DFT results

r2SCAN+rVV10 run on K4Pu3SbTe8 (space group No. 166) finished: site-resolved magnetic moment (Pu) = 4.98 μB
r2SCAN+rVV10 run on Ba4Pd (space group No. 139) finished: partial DOS of Ba 5d states at EF per eV and Ba atom = 0.60, partial DOS of Pd 4d states at EF per eV and Pd atom = 0.022
r2SCAN+rVV10 run on CuAu2InTe4 (space group No. 121) finished: Drude plasma energy ħΩ_p = 3.54 eV, root-mean-square Fermi velocity = 5.02 ×10⁵ m/s, figure of merit ρ0λ = 21.5 ×10⁻¹⁶ Ω m², minimum plasma frequency = 3.35 eV, largest intraband plasma frequency = 3.64 eV, product of resistivity and electron mean free path along the most favourable axis = 20.1 ×10⁻¹⁶ Ω m²
r2SCAN+U run on CuGaTeO6 (space group No. 102) finished: ρ_calc = 6.38 g cm⁻³, energy above the lowest-energy combination of other phases = 53 meV/atom
r2SCAN+rVV10 run on LaBi2Sb (space group No. 123) finished: bismuth 6p band centre (filled states only, Fermi level at zero) = -2.79 eV, electron occupation of the 5s subshell per antimony atom = 1.7, antimony 5s band centre (filled states only, Fermi level at zero) = -9.15 eV, electron occupation of the 5p subshell per antimony atom = 3.3, antimony 5p band centre (filled states only, Fermi level at zero) = -2.69 eV
r2SCAN meta-GGA run on ZrAuZnSn (space group No. 47) finished: Drude plasma energy ħΩ_p = 4.77 eV, root-mean-square Fermi velocity = 7.11 ×10⁵ m/s, figure of merit ρ0λ = 16.4 ×10⁻¹⁶ Ω m², minimum plasma frequency = 4.19 eV, largest intraband plasma frequency = 5.16 eV, product of resistivity and electron mean free path along the most favourable axis = 13.6 ×10⁻¹⁶ Ω m²
HSE06 hybrid DFT run on monoclinic barium magnesium disilicate, (110) surface, O-terminated, with O and Si beneath, from the bulk band edges finished: surface electron affinity χ = 0.9 eV
r2SCAN meta-GGA run on Bi16O25 (space group No. 121) finished: minimum bismuth–oxygen bond distance d_min = 2.08 Å
r2SCAN meta-GGA run on Au4GaSb (space group No. 2) finished: N(EF) = 0.35 per eV per atom
r2SCAN+rVV10 run on Li2CaBr4 (space group No. 12) finished: minimum lithium–bromine bond distance d_min = 2.48 Å, minimum calcium–bromine bond distance d_min = 2.88 Å
HSE06 hybrid DFT run on CdZn2Te3 (space group Cc), interstitial Zn finished: E(+2/+1) - E_VBM = 1.37 eV, E_CBM - E(+2/+1) = 0.64 eV, E(+1/0) - E_VBM = 1.55 eV, E_CBM - E(+1/0) = 0.46 eV
r2SCAN meta-GGA run on NiCu2Zn6 (space group P-3m1) finished: optical absorption per unit volume of a small spherical particle in water between 400 and 700 nm = 16 μm²/μm³, optical absorption per unit volume of a small spherical particle in water between 700 and 1350 nm = 3.9 μm²/μm³